DFT results

crystal; symmetry; functional; result
CsCl-type YTl; Pm3̄m; GGA-PBEsol; "volume of the unit cell 51.90 Å³; number of formula units Z 1"
Ti4Fe4Si7; I4/mmm; r²SCAN; "volume of the unit cell 775.2 Å³; number of formula units Z 4"
Ti₂WO₇; C2/m; r2SCAN+rVV10; "volume of the unit cell 751.8 Å³; number of formula units Z 6"
Zn4Te3Se; P-43m; PET-MAD-S 1.6 (machine-learned potential); "volume of the unit cell 216.1 Å³; number of atoms in the cell 8; volume per atom 27.02 Å³"
W₃Mo₄; Fmmm; EAM (force field); "volume of the unit cell 441.0 Å³; number of formula units Z 4"
Ba₃Ga₂Sb₄; Pnma; HSEsol; "volume of the unit cell 1214 Å³; number of atoms in the cell 36"
MgZnO2; P3m1; GGA-PBE; volume of the unit cell (12 atoms) 148.2 Å³
In₂GaAl₂P₅; I4̄m2; GFN1-xTB (tight binding); "volume of the unit cell 468.4 Å³; number of formula units Z 2"
SrCd₂N₂; P3̄m1; HSE; "volume of the unit cell 82.86 Å³; number of formula units Z 1; volume per atom 16.57 Å³"
L12 TiIr3; Pm-3m; GGA-PBEsol; "volume of the unit cell 56.37 Å³; number of atoms in the cell 4; volume per atom 14.09 Å³"
PbSi2Ge3; F222; PET-MAD-S 1.6 (machine-learned potential); "volume of the unit cell 589.5 Å³; number of atoms in the cell 24"
BaBeAlI7; P1; r2SCAN+rVV10; "volume of the unit cell 417.7 Å³; number of atoms in the cell 10; volume per atom 41.77 Å³"
InCuS; R3̄m; GGA-PBEsol; "volume of the unit cell (hexagonal axes) 779.0 Å³; number of atoms in the cell 36"
ordered Hf₀.₇₅Ti₀.₂₅O₂; C2/m; GGA-PBEsol; "volume of the unit cell (24 atoms) 286.2 Å³; volume per atom 11.92 Å³"
Ba₃PbO₄; Amm2; SevenNet-l3i5+D3(BJ) (machine-learned potential); volume of the unit cell (Z = 2) 335.3 Å³
Li₂Ba₃O₄; C2/c; r²SCAN; "volume of the unit cell 596.9 Å³; number of formula units Z 4"
KCuP₂Se₅; P2₁/c; r2SCAN+rVV10; volume of the unit cell (36 atoms) 915.5 Å³
ZnIn12Bi3; P4/mmm; r²SCAN; "volume of the unit cell 436.3 Å³; number of atoms in the cell 16"
Ta₂Se₅; C2/m; MS-PBEl; "volume of the unit cell 502.7 Å³; number of formula units Z 2"
ordered Li₃PTe₁.₅Se₂.₅; P1; PET-OMat-S (machine-learned potential); "volume of the unit cell (16 atoms) 416.7 Å³; volume per atom 26.04 Å³"
Pb₇Al₁₆CrSe₁₆S₁₆; P2; HSEsol; "volume of the unit cell 1334 Å³; number of atoms in the cell 56; volume per atom 23.83 Å³"
WTiC₂; R3̄m; GGA-PBEsol; "volume of the unit cell (hexagonal axes) 120.9 Å³; number of formula units Z 3"
Hf₃S₄Te₂; C2/m; rev-vdW-DF2; "volume of the unit cell 473.7 Å³; number of formula units Z 2; volume per atom 26.32 Å³"
NaMnZr₂F₁₁; C2/m; GGA-PBE; "volume of the unit cell 457.2 Å³; number of formula units Z 2"